First-principles data

Q: What does r²SCAN give for Y2PtZn5 (space group Cmcm)?
A: The average Bader volume per Y atom is 15.8 Å^3, the average Bader volume per Pt atom is 29.6 Å^3 and the average Bader volume per Zn atom is 17.2 Å^3.